CHGNet 0.3.0 (machine-learned potential) run on YNiB2 (Amm2), +0.75% uniaxial strain along [100] finished: cell volume per atom = 13.7 A^3/atom
r2SCAN+rVV10 run on glassy Si-N-C-H (27 at.% N, 21 at.% C and 9 at.% H, balance Si, ρ = 2.429 g/cm³) (remark: a learned potential made the glass; this method failed its lab check; its conductivities tend to be low) finished: AF thermal conductivity at 300 K = 1.08 W/(m K), thermal diffusivity (300 K) = 0.585 mm²/s
HSE12s run on RhSn2 (I4/mcm), +2% biaxial strain in the (110) plane finished: density of states within about 0.2 eV of the Fermi energy = 0.270 states/eV per atom
HSE06 + spin-orbit coupling run on K(NH3)2NH2 (C2221, orthorhombic), free holes finished: S (900 K, doping 1e+18 cm⁻³) = 832 μV K⁻¹, S (900 K, doping 1e+19 cm⁻³) = 633 μV K⁻¹, S (900 K, doping 1e+20 cm⁻³) = 435 μV K⁻¹, S (900 K, doping 1e+21 cm⁻³) = 235 μV K⁻¹
r2SCAN+rVV10 and r2SCAN run on defect chalcopyrite HgIn2Se4 (remark: signs depend on the cell's orientation) finished: piezoelectric stress coefficient e14 = 0.31 C/m2, piezoelectric stress coefficient e15 = -0.06 C/m2, piezoelectric stress coefficient e31 = -0.02 C/m2, piezoelectric stress coefficient e36 = 0.33 C/m2
HSE06 hybrid DFT run on GaVO4 (P2/c, monoclinic) finished: calculated direct band gap = 2.842 eV
r2SCAN meta-GGA run on MgIr2Si (Cmcm, orthorhombic) finished: cell volume per atom = 14.3 A^3/atom
r2SCAN meta-GGA run on La3HfPd12 (P4/mmm, tetragonal) finished: unscreened intraband plasma energy = 3.74 eV, lowest principal unscreened plasma frequency = 3.59 eV, lowest plasmon frequency = 1.00 eV, width of the transparent region above the plasmon frequency = 0.00 eV, solar absorptance of an opaque sample = 52 %, daylight transmittance of a 10 nm film = 14 %
r2SCAN+U run on Ca2CrHfO6 (P21/c, monoclinic) finished: energy above the ground-state hull = 42 meV atom⁻¹, density = 5.82 g cm⁻³, formation energy per atom including spin-orbit coupling = -3.171 eV per atom
r2SCAN meta-GGA run on PbSi4C5 (I-4, tetragonal) finished: density = 5.453 g cm⁻³, average nearest-neighbor distance = 1.922 Å, cell parameter a = 7.136 Å, c = 4.540 Å, average distance from the Pb site to its 4 nearest neighbors = 2.227 Å
r2SCAN meta-GGA run on SrCaCuF6 (P-31c) finished: E_f = -3.35 eV per atom
HSE06 hybrid DFT run on LaInGeS4 (P21, monoclinic), v_{S} center, Wyckoff position 2a (0.41, 0.52, 0.64) (remark: further charges may be stable) finished: (+2/0) charge transition level above the VBM = 0.43 eV, (+2/0) charge transition level below the CBM = 1.74 eV
DFT-LDA run on ordered Mg0.25Cd0.75S0.25Te0.75 (R3m, rhombohedral) finished: cell volume per atom = 30.8 A^3/atom
r2SCAN+rVV10 run on MnPS4 (C2/m, monoclinic), at T = 600 K finished: phonon frequency at 50% of cumulative κ_lat (grain size 100 nm) = 108 1/cm, phonon frequency at 90% of cumulative κ_lat (grain size 100 nm) = 239 1/cm
r2SCAN meta-GGA run on ZrVB4 (P6/mmm), 1 + 1 superlattice finished: out-of-plane (c-axis) ρλ product = 11.62 10⁻¹⁶ Ω m²
r2SCAN meta-GGA run on Ba2Zn4Al3Sn (P-4m2) finished: plasma energy ħω_p = 4.70 eV, Fermi velocity vF (rms) = 7.08 ×10⁵ m/s, electrical resistivity times electron MFP = 16.6 ×10⁻¹⁶ Ω m², minimum plasma energy ħω_p = 3.51 eV, maximum plasma frequency = 5.19 eV, product of bulk resistivity and mean free path (ρ0λ) along the optimal axis = 13.5 ×10⁻¹⁶ Ω m²